compound & space group & functional & remark & result \\
\hline
Sc2In & P63/mmc & GGA-PBE & - & cell volume V (Z = 2) 138.6 Å³; volume per atom 23.10 Å³ \\
Cu2SnO4 & I-42m & GGA-PBEsol & - & cell volume V (14 atoms) 171.7 Å³; volume per atom 12.26 Å³ \\
EuSe2 & I4/mcm & GGA-PBE & - & cell volume V 313.6 Å³; number of formula units Z 4 \\
Cs5HgCl4 & P4/mmm & r²SCAN+rVV10 & - & cell volume V (10 atoms) 359.9 Å³ \\
UNi2Ge2 & I4/mmm & GGA-PBEsol & - & cell volume V 153.9 Å³; number of atoms in the cell 10; volume per atom 15.39 Å³ \\
MgIrRuFeC & Pmmm & r2SCAN meta-GGA & not the ground state & cell volume V 64.13 Å³; number of atoms in the cell 5 \\
PtSnSe4 & P-3m1 & PBE+D3(BJ) & - & cell volume V 135.2 Å³; number of atoms in the cell 6 \\
Cu3ScAl2SiSe8 & P-4 & GGA-PBEsol & - & cell volume V 337.4 Å³; number of formula units Z 1; volume per atom 22.49 Å³ \\